Calculated properties

CaGaTiN3 in No. 9; r2SCAN meta-GGA; volume of the unit cell (24 atoms): 323.5 Å³; volume per atom: 13.48 Å³
HfB2O5 in No. 4; r2SCAN meta-GGA; volume of the unit cell: 143.8 Å³; number of formula units Z: 2
Sr2GaSi3 in No. 69; r2SCAN meta-GGA; volume of the unit cell: 1110 Å³; number of atoms in the cell: 48
gold tribromide (AuBr3) in No. 166; r2SCAN meta-GGA; volume of the unit cell (hexagonal axes): 365.6 Å³; number of formula units Z: 3; volume per atom: 30.46 Å³
TiIr2Al in No. 139; HSEsol+SOC; volume of the unit cell: 110.8 Å³; number of atoms in the cell: 8
InSe in Pnnm; r2SCAN+rVV10; volume of the unit cell (Z = 4): 212.3 Å³
BaMgPH in No. 129; SCAN+rVV10; volume of the unit cell: 174.3 Å³; number of atoms in the cell: 8; volume per atom: 21.78 Å³
Lu2Pd5B4 in No. 69; r2SCAN meta-GGA; volume of the unit cell (Z = 4): 592.1 Å³